Computed values

crystal & space group & method & result \\
\hline
α-AgGaO2 & R-3m & PBEsol & unit-cell volume (hexagonal axes, 12 atoms) 143.2 Å³ \\
Hg$_3$Mg$_2$Ca$_3$ & P6$_3$/mcm & r2SCAN & cell volume V 422.4 Å³; number of formula units Z 2 \\
Ga$_3$In$_3$Se$_2$STe$_3$ & P1 & rVV10 & cell volume (12 atoms) 354.0 Å³; volume per atom 29.50 Å³ \\
Zn$_2$Cu$_9$Ge & P4/mmm & r2SCAN & cell volume (Z = 1) 144.6 Å³ \\
ZrSiO$_4$ & F$\bar{4}$3m & SevenNet-l3i5 (machine-learned potential) & cell volume (24 atoms) 577.7 Å³ \\
YPt5Te & P4/mmm & vdW-DF3-opt2 & volume of the conventional unit cell 129.7 Å³; number of atoms in the cell 7 \\
PtSc$_3$C & Pm$\bar{3}$m & r2SCAN & conventional cell volume 86.80 Å³; number of atoms in the cell 5; volume per atom 17.36 Å³ \\
CoBiO3 & Pm-3m & SCAN & cell volume V 53.05 Å³; number of formula units Z 1; volume per atom 10.61 Å³ \\